Ga2Zn2ScDy in P3m1, trigonal by GGA-PBEsol (remark: 4f moments left out) -> net spin moment 0.00 μ_B/atom
Sr4Mn3O8Cl2 in I4/mmm, at 600 K by r²SCAN+U+rVV10 -> a-axis lattice thermal conductivity of a single 100 nm grain 3.4 W/mK, grain-interior phonon thermal conductivity parallel to b at 100 nm grain size 3.4 W/mK, intragrain lattice thermal conductivity along c for a grain size of 100 nm 0.97 W/mK
Au3Pd13 in Amm2, orthorhombic by r2SCAN meta-GGA -> mean Bader charge on palladium atoms 0.03 e, mean Bader charge on gold atoms -0.13 e
Rb2MnS2 in Ibam by r²SCAN+rVV10 -> minimum manganese–sulfur bond distance d_min 2.41 Å, minimum rubidium–sulfur bond distance d_min 3.31 Å
ordered Cs1.5K0.5ThSe3 in C2/m, monoclinic by r²SCAN+rVV10 -> Th quadrupolar coupling constant CQ (absolute value) 1131 MHz, highest zero-field quadrupole resonance frequency of the Th nuclei 321 MHz
AlPd4Ca2Ge3 in P-4m2, tetragonal, neutral missing palladium atom (site 3 of 3), 30-site supercell, all Δμ = 0 relative to the elemental phases by r2SCAN meta-GGA -> ΔEf 1.86 eV
C18H16BrNO4 in P21 by HSE06 hybrid DFT -> computed Eg 4.56 eV
GaGeO6C in Pmmn, orthorhombic by r²SCAN+rVV10 (remark: the magnetic order is undecided) -> net spin moment 0.11 μ_B/atom
tetragonal YOCl, (100) face, t_film = 9.7 Å by DFT-LDA -> VBM depth below vacuum 6.21 eV
Sr2PdZn6 in P-3m1 by r2SCAN meta-GGA -> volume-normalised absorption cross-section of a small spherical particle in water over 400–700 nm 21 μm²/μm³, volume-normalised absorption cross-section of a small spherical particle in water over 700–1350 nm 3.5 μm²/μm³
Al3BN2P2 in P3m1, trigonal, (11-20) face, t_film = 8.2 Å by rev-vdW-DF2 -> surface electron affinity 3.93 eV
MgCd2As2 in P-3m1 by r2SCAN meta-GGA -> volume per atom 22.3 A^3/atom
WSc2O6 in P321, trigonal by r2SCAN meta-GGA -> frequency of the most intense Raman mode 822 cm⁻¹, area percentage of the strongest Raman peak 22, absolute Raman scattering efficiency of the strongest line 290 ×10⁻⁹ per cm per sr, Raman efficiency (total) 1300 ×10⁻⁹ per cm per sr, directionally averaged high-frequency permittivity 4.89
cubic Nb (110)/tetragonal BaTiO3 (110) by r²SCAN+rVV10 -> smallest cross-interface atomic separation 2.09 Å, dipole potential step across the interface 1.07 eV
Al5Cu2Zr in I4/mmm, tetragonal by r2SCAN meta-GGA -> volume-normalised absorption cross-section of a small spherical particle in water over 400–700 nm 11 μm²/μm³, volume-normalised absorption cross-section of a small spherical particle in water over 700–1350 nm 4.9 μm²/μm³
MgGeN2 in Cm, monoclinic, missing germanium atom, at (0.75, 0, 0.27), Wyckoff 2a by r²SCAN with HSE06 band edges (remark: further charges may be stable) -> zero-phonon energy for hole capture at a centre of charge -1 1.83 eV, dFC (hole capture, initial charge state -1) 0.78 eV, average phonon energy ⟨ħω⟩ for hole trapping at a defect of charge -1 78 meV, HR factor S, lower limit (h⁺ capture, charge state -1) 10.0, classical activation barrier to radiationless hole capture at a centre of charge -1 0.35 eV, photoluminescence peak energy for radiative recombination of a valence-band hole with the defect in charge state -1 1.05 eV
perovskite NiKF3 by RPBE -> aggregate shear modulus 33.9 GPa, polycrystalline Young's modulus E 86.1 GPa, ν (polycrystalline) 0.269, single-crystal elastic constant C11 111 GPa, single-crystal elastic constant C12 37.8 GPa, single-crystal elastic constant C13 37.8 GPa [measured: shear modulus = 45.6 GPa (perovskite, 298 K, Hill average of measured single-crystal constants, ultrasonic pulse), Poisson's ratio = 0.273 (perovskite, 298 K, Hill average of measured single-crystal constants, ultrasonic pulse)]
BaIn2As2O7 in R32 by r²SCAN shifted to the HSE06 gap -> direct absorption onset at α = 1 μm⁻¹ 4.52 eV, computed blueshift of the absorption onset from the bandgap 0.17 eV, direct absorption onset at α = 10 μm⁻¹ 4.58 eV, direct contribution to the absorption coefficient at 589 nm 0.00 per μm, ideal solar cell efficiency for a 0.5 μm thick absorber with direct absorption only 0.0 %
Pd4Pt in R-3m by r2SCAN meta-GGA -> ε″ (interband, 0.5 eV) 71, ε″ (interband, 0.75 eV) 52, ε″ (interband, 1 eV) 42, ε″ (interband, 1.25 eV) 35, ε″ (interband, 1.5 eV) 30, ε″ (interband, 2 eV) 18
CsHTe in I4/m, tetragonal by HSE06 hybrid DFT -> computed Eg 2.98 eV
Au2AsP2 in C2/m, monoclinic by r2SCAN meta-GGA -> threshold photon energy ħω_ib for interband absorption 0.32 eV, percentage of solar radiation absorbed by an opaque slab 54 %, visible light transmittance of a 10 nm film 24 %, spectral extent of optical hyperbolicity 0.00 eV, ⟨ε2^inter⟩ (800–2500 nm) 6.6
ordered Ba0.5Sr0.5LaO2 in P4/mmm, tetragonal, (112) face by r2SCAN meta-GGA -> work function Φ 2.78 eV
Mo3HoB7 in Pnma, orthorhombic by r2SCAN meta-GGA -> volume-normalised absorption cross-section of a small spherical particle in water over 400–700 nm 12 μm²/μm³, volume-normalised absorption cross-section of a small spherical particle in water over 700–1350 nm 4.3 μm²/μm³
Ag3Y4 in I4/mmm, tetragonal by r2SCAN meta-GGA -> μ_0M_s 0.16 T, spin polarization at the Fermi level 22 %